DFT results

r²SCAN+U predicts that Ti5Sr5O13 (P-1) has an elastic constant (C11) of 241 GPa, an elastic constant (C12) of 94.0 GPa, an elastic constant (C13) of 81.9 GPa, an elastic constant (C22) of 250 GPa, an elastic constant (C23) of 88.1 GPa and an elastic constant (C33) of 230 GPa. r²SCAN+rVV10 predicts that C4H14Br4N2Pd (P21/c) has an elastic constant (C11) of 43.0 GPa, an elastic constant (C12) of 11.0 GPa, an elastic constant (C13) of 17.6 GPa, an elastic constant (C22) of 27.7 GPa, an elastic constant (C23) of 15.2 GPa and an elastic constant (C33) of 26.8 GPa. r2SCAN gives La2PtGa (P21/m) an elastic constant (C44) of 22.1 GPa, an elastic constant (C55) of 11.6 GPa, an elastic constant (C66) of 26.4 GPa, an elastic constant (C15) of 1.1 GPa, an elastic constant (C25) of 6.8 GPa and an elastic constant (C35) of 8.1 GPa. r²SCAN+rVV10 gives GaLiRb2As2 (Ibam) an elastic constant (C11) of 58.9 GPa, an elastic constant (C12) of 16.5 GPa, an elastic constant (C13) of 4.3 GPa, an elastic constant (C22) of 38.7 GPa, an elastic constant (C23) of 14.8 GPa and an elastic constant (C33) of 66.8 GPa. r2SCAN predicts that MgBiO3 (R3) has an elastic constant (C11) of 217 GPa, an elastic constant (C12) of 104 GPa, an elastic constant (C13) of 71.2 GPa, an elastic constant (C33) of 187 GPa, an elastic constant (C44) of 59.4 GPa and an elastic constant (C14) of 5.4 GPa. r2SCAN gives Bi2Zr8S (C2/m) an elastic constant (C46) of 3.1 GPa. r2SCAN gives In2Zn2Sr3 (C2/m) an elastic constant (C11) of 58.0 GPa, an elastic constant (C12) of 25.4 GPa, an elastic constant (C13) of 20.5 GPa, an elastic constant (C22) of 31.9 GPa, an elastic constant (C23) of 30.2 GPa and an elastic constant (C33) of 53.2 GPa. r²SCAN+rVV10 gives InLaSr2Se5 (Cmc21) an elastic constant (C11) of 93.0 GPa, an elastic constant (C12) of 26.0 GPa, an elastic constant (C13) of 33.1 GPa, an elastic constant (C22) of 43.9 GPa, an elastic constant (C23) of 32.6 GPa and an elastic constant (C33) of 63.1 GPa. r2SCAN predicts that AlAu6Y (C2/m) has an elastic constant (C46) of 2.8 GPa. r2SCAN predicts that Y3FeAlS7 (P63) has an elastic constant (C11) of 109 GPa, an elastic constant (C12) of 42.7 GPa, an elastic constant (C13) of 45.4 GPa, an elastic constant (C33) of 111 GPa and an elastic constant (C44) of 36.9 GPa. r²SCAN+rVV10 and r²SCAN predicts that MoSeS (P-6m2) has an elastic constant (C11) of 209 GPa, an elastic constant (C12) of 52.5 GPa, an elastic constant (C13) of 10.9 GPa, an elastic constant (C33) of 48.6 GPa and an elastic constant (C44) of 15.7 GPa. r2SCAN predicts that Ga3Ni2La3 (C2/m) has an elastic constant (C46) of -3.5 GPa. r²SCAN+rVV10 gives NiAsTe4 (P2/m) an elastic constant (C11) of 41.6 GPa, an elastic constant (C12) of 27.8 GPa, an elastic constant (C13) of 26.6 GPa, an elastic constant (C22) of 77.7 GPa, an elastic constant (C23) of 39.9 GPa and an elastic constant (C33) of 67.2 GPa. r²SCAN+rVV10 predicts that BiXeF9 (P-1) has an elastic constant (C11) of 28.9 GPa, an elastic constant (C12) of 16.1 GPa, an elastic constant (C13) of 11.4 GPa, an elastic constant (C22) of 40.9 GPa, an elastic constant (C23) of 8.1 GPa and an elastic constant (C33) of 35.3 GPa. r2SCAN gives CuBaGe2 (Cmcm) an elastic constant (C44) of 54.3 GPa, an elastic constant (C55) of 37.5 GPa and an elastic constant (C66) of 41.3 GPa. r2SCAN gives Fe8Ti3Sc (R3m) an elastic constant (C11) of 259 GPa, an elastic constant (C12) of 81.3 GPa, an elastic constant (C13) of 71.2 GPa, an elastic constant (C33) of 269 GPa, an elastic constant (C44) of 79.0 GPa and an elastic constant (C14) of -14.1 GPa. r2SCAN predicts that Sn2Ga3Ca3O12 (Ia-3d) has an elastic constant (C11) of 208 GPa, an elastic constant (C12) of 89.7 GPa and an elastic constant (C44) of 45.6 GPa. r2SCAN predicts that B2 LaMg (Pm-3m) has an elastic constant (C11) of 46.6 GPa, an elastic constant (C12) of 28.5 GPa and an elastic constant (C44) of 37.3 GPa. r2SCAN gives CoInTiS3 (P21/m) an elastic constant (C44) of 29.0 GPa, an elastic constant (C55) of 23.3 GPa, an elastic constant (C66) of 12.7 GPa, an elastic constant (C15) of 7.6 GPa, an elastic constant (C25) of 0.4 GPa and an elastic constant (C35) of 26.6 GPa. r²SCAN+rVV10 predicts that SrNa2Cl4 (Cmcm) has an elastic constant (C11) of 63.0 GPa, an elastic constant (C12) of 20.0 GPa, an elastic constant (C13) of 17.4 GPa, an elastic constant (C22) of 36.4 GPa, an elastic constant (C23) of 21.3 GPa and an elastic constant (C33) of 50.0 GPa. r2SCAN gives SnZrCa2N4 (P2/m) an elastic constant (C46) of -4.9 GPa. r2SCAN predicts that V6GaP (Pm-3) has an elastic constant (C11) of 351 GPa, an elastic constant (C12) of 124 GPa and an elastic constant (C44) of 78.6 GPa. r2SCAN gives AlPd6Sr2P (R-3m) an elastic constant (C11) of 142 GPa, an elastic constant (C12) of 68.6 GPa, an elastic constant (C13) of 81.0 GPa, an elastic constant (C33) of 108 GPa, an elastic constant (C44) of 22.5 GPa and an elastic constant (C14) of -11.0 GPa. r²SCAN+U gives RhFeCa2O6 (P-1) an elastic constant (C45) of 9.6 GPa, an elastic constant (C46) of 9.6 GPa and an elastic constant (C56) of 7.9 GPa.